First-principles data

## Pb$_2$Cd$_5$S$_6$Se (R3m, #160)
PET-OMat-S+D3(BJ) (machine-learned potential) results
unit cell volume (hexagonal axes, Z = 3): 1182 Å³

## zinc blende cadmium selenide (F$\bar{4}$3m, #216)
PBEsol+D3 results
cell volume V (8 atoms): 217.2 Å³
volume per atom: 27.15 Å³

## CaAg2Ga (R-3m)
DFT (r2SCAN) results
cell volume V (hexagonal axes): 261.4 Å³
number of formula units Z: 3

## Ag$_2$BaSe$_2$ (I4/mmm, #139)
DFT (r2SCAN) results
volume of the unit cell: 250.4 Å³
number of formula units Z: 2

## Ru$_4$Ba$_2$As$_3$P (Amm2, #38)
SevenNet-l3i5 (machine-learned potential) results
unit-cell volume (20 atoms): 431.2 Å³

## AlTi$_2$N (P6$_3$/mmc, #194)
optB88-vdW results
unit-cell volume (Z = 2): 105.4 Å³

## Sn$_2$Ag$_6$Ba (P4/mmm, #123)
DFT (r2SCAN) results
unit cell volume: 205.7 Å³
number of formula units Z: 1

## Rh$_8$GeSb$_2$ (Immm, #71)
DFT (r2SCAN) results
volume of the unit cell: 342.5 Å³
number of formula units Z: 2
volume per atom: 15.57 Å³

## AlNi$_4$Hf (F$\bar{4}$3m, #216)
DFT (r2SCAN) results
unit cell volume: 301.7 Å³
number of atoms in the cell: 24

## BaUO3 (Pnma)
DFT (PBE) results
cell volume: 345.8 Å³
number of atoms in the cell: 20
volume per atom: 17.29 Å³

## PbCd3Se2Te2 (R3m)
DFT (PBE) results
volume of the conventional unit cell (hexagonal axes): 663.1 Å³
number of formula units Z: 3

## BaSnO3 (R-3)
SCAN+rVV10 results
conventional cell volume (hexagonal axes, Z = 6): 480.6 Å³

## CaFeF6 (P-1)
r²SCAN+U results
cell volume: 110.1 Å³
number of atoms in the cell: 8
volume per atom: 13.76 Å³

## Zn$_3$CdTeSe$_3$ (Pm, #6)
AM05 results
conventional cell volume: 202.9 Å³
number of formula units Z: 1

## RuNbLiGe (F$\bar{4}$3m, #216)
PET-OMat-S+D3(BJ) (machine-learned potential) results
volume of the unit cell (16 atoms): 221.5 Å³
volume per atom: 13.84 Å³

## c-hafnium oxide
DFT (PBEsol) results
volume of the conventional unit cell: 128.5 Å³
number of atoms in the cell: 12

## Al$_2$Sr$_3$As$_4$ (C2/c, #15)
r²SCAN+rVV10 results
conventional cell volume (Z = 4): 959.4 Å³

## In$_3$Li$_3$Ge$_2$ (P6$_3$/mcm, #193)
DFT (r2SCAN) results
unit cell volume (16 atoms): 313.9 Å³

## VTiC$_2$ (P4/mmm, #123)
DFT (r2SCAN) results
volume of the conventional unit cell (Z = 1): 38.16 Å³

## Mn2O3 (R3)
r²SCAN+U results
cell volume (hexagonal axes): 602.4 Å³
number of formula units Z: 12

## CuInO3 (R3m)
DFT (r2SCAN) results
unit cell volume (hexagonal axes): 168.9 Å³
number of formula units Z: 3
volume per atom: 11.26 Å³

## ZrAsS (P4/nmm, #129)
r²SCAN+rVV10 results
unit cell volume (Z = 2): 109.3 Å³

## In$_2$BaH$_2$ (P$\bar{3}$m1, #164)
DFT (r2SCAN) results
unit-cell volume: 106.9 Å³
number of formula units Z: 1

## B1 beryllium telluride
MS1 results
unit cell volume: 150.2 Å³
number of formula units Z: 4